DFT results

r2SCAN+rVV10 run on CaRbSb (P4/nmm) finished: splitting of the top two valence bands = 0.04 eV
DFT-r2SCAN run on BaK2N4O8 (C2/m) finished: splitting of the top two valence bands = 0.00 eV
r2SCAN+rVV10 run on C13H9ClF5N (Pc) finished: splitting of the top two valence bands = 0.00 eV
r2SCAN+rVV10 run on C14H8Cd3N10S6 (P-1) finished: splitting of the top two valence bands = 0.01 eV
r2SCAN+rVV10 run on Br4H2KRb (I422) finished: splitting of the top two valence bands = 0.00 eV
DFT-r2SCAN run on AgAsO5Sn (C2/c) finished: splitting of the top two valence bands = 0.22 eV
r2SCAN+rVV10 run on C13H6F5NO2 (P-1) finished: splitting of the top two valence bands = 0.00 eV
DFT-r2SCAN run on 2H-CuGaO2 (P63/mmc) finished: splitting of the top two valence bands = 0.00 eV
DFT-r2SCAN run on Cu7S4Tl (P4/n) finished: splitting of the top two valence bands = 0.00 eV
r2SCAN+rVV10 run on Br8Cs2Hg3 (C2/m) finished: splitting of the top two valence bands = 0.03 eV
DFT-r2SCAN run on La2NP (P2/c) finished: splitting of the top two valence bands = 0.00 eV
r2SCAN+rVV10 run on Ag2AsRbS4 (I222) finished: splitting of the top two valence bands = 1.09 eV